In₂Ga₃As₃Sb₂ (space group Imm2, no. 44), (100) face, film thickness 4.2 Å; PBEsol; surface ionization potential (IP): 5.00 eV
LiGaSeS (space group I2₁2₁2₁, no. 24), (001) plane strained biaxially by -1.5%; HSEsol; lowest optical-branch frequency at the BZ center (negative for an imaginary mode): 87.32 cm-1